DFT results

| compound | space group | functional | result |
|---|---|---|---|
| Cs2WCl2F4 | C2/m | r2SCAN+U+rVV10 | conventional cell volume (18 atoms) 415.1 Å³ |
| β-K2SO4-type barium orthosilicate | - | rigid-ion Morse (force field) | cell volume 462.2 Å³; number of formula units Z 4; volume per atom 16.51 Å³ |
| In3GaSe4 | P3m1 | PBE+D3(BJ) | unit cell volume 225.7 Å³; number of atoms in the cell 8; volume per atom 28.21 Å³ |
| Ni3Sn | I4/mmm | MACE-MPA-0 (machine-learned potential) | unit cell volume 103.7 Å³; number of formula units Z 2; volume per atom 12.96 Å³ |
| Ga2ScB3As6 | P3m1 | LDA | unit cell volume 194.1 Å³; number of formula units Z 1 |
| V5Fe3CoSb4 | R3m | PBE | unit cell volume (hexagonal axes) 610.4 Å³; number of formula units Z 3 |
| La4AsP2N | Cmcm | r2SCAN+rVV10 | conventional cell volume (32 atoms) 870.7 Å³ |
| Ca2LaTaO6 | I4/m | PBEsol | unit cell volume 286.2 Å³; number of formula units Z 2 |